DFT results

When a rhombohedral Al$_2$O$_3$ (01$\bar{1}$2)/orthorhombic ZrO$_2$ (110) heterostructure is calculated with r2SCAN+rVV10 with HSE06 band edges, the barrier height for holes going from Al$_2$O$_3$ to ZrO$_2$ is -0.492 eV and the barrier height for electrons going from ZrO$_2$ to Al$_2$O$_3$ is 2.20 eV.
We ran r²SCAN on half-Heusler ZrRhSb (at T = 300 K) and found that its lattice thermal conductivity (k$_L$) is 20 W m⁻¹ K⁻¹, its isotopically pure lattice thermal conductivity is 21 W m⁻¹ K⁻¹, its lattice thermal conductivity at a crystallite size of 100 nm is 12 W m⁻¹ K⁻¹, its lattice thermal diffusivity (D$_{lat}$) is 11 mm²/s, its isochoric heat capacity per unit volume is 1.88 MJ/(m³ K) and its heat-capacity-weighted anharmonic phonon linewidth as a percentage of frequency is 0.32.
When Zr6WPt in I4/mmm (-2.4% uniaxial strain along [110], other dimensions held) is calculated with GGA-PBEsol, the softest optical mode frequency at q = 0 (negative if unstable) is 101.4 cm-1.
We ran r2SCAN+U on double perovskite Ca2MnWO6 and found that its electron m* (∥ b) is 1.6 m₀, its conduction-band effective mass along c is 5.0 m₀ and its electron effective mass perpendicular to the bc plane is 10 m₀.
We ran HSE on Cs$_2$Li$_2$HfS$_4$ in C2/m and found that its theoretical E$_g$ (direct) is 2.48 eV, its theoretical band gap including spin-orbit coupling is 2.45 eV and its theoretical smallest same-k valence-to-conduction gap with SOC is 2.45 eV.
When Ca$_3$Au$_{14}$Bi in P3m1 is calculated with r²SCAN, the principal component of the electric field gradient at the bismuth site is -7.25 ×10²¹ V/m², the (V$_{xx}$ − V$_{yy}$)/V$_{zz}$ at the Bi site is 0.00, the modulus of the bismuth nuclear quadrupole coupling e²Qq/h is 74.0 MHz and the highest nuclear quadrupole resonance frequency of bismuth is 12.3 MHz.
We ran r²SCAN on Ta$_2$V$_3$Ni in R$\bar{3}$m and found that its average volume per atom is 14.3 Å³ per atom.
We ran PET-OMat-S (machine-learned potential) on MgHfAuZn in F$\bar{4}$3m and found that its Voigt–Reuss–Hill shear modulus is 45.61 GPa, its modulus of elasticity (Hill average) is 119.2 GPa, its elastic stiffness c11 is 139.4 GPa, its elastic stiffness c12 is 85.11 GPa, its elastic stiffness c44 is 64.59 GPa and its Poisson's ratio (Voigt–Reuss–Hill average) is 0.307.
We ran r2SCAN-L on a gold-for-palladium substitution in Ta$_3$Pd$_2$ in I4/mmm (dopant: Au, 25%) and found that its electronic density of states near the Fermi level (within about 0.4 eV) is 0.712 states/eV per atom.
We ran r2SCAN+rVV10 with HSE06 band edges on Pr on Cu's site in CuTiPSe5 in P-1 (site 2i at 0.04 0.35 0.37, in the growth that favours it most) (remark: further charges may be stable) and found that its formation energy E$_f$ of the defect with charge +2 for a Fermi level at the top of the valence band is 0.79 eV and its formation energy E$_f$ of the defect with charge +1 for a Fermi level at the top of the valence band is 0.97 eV.
We ran SevenNet-0+D3(BJ) (machine-learned potential) on Bi$_3$SbS$_4$Br$_4$ in P1 (-1.2% (100) biaxial strain) and found that its softest optical mode frequency at q = 0 (negative if unstable) is 32.64 cm-1.
We ran B3LYP on BaPb$_2$ in Pnma (remark: doubtful) and found that its theoretical band gap is 0.71 eV.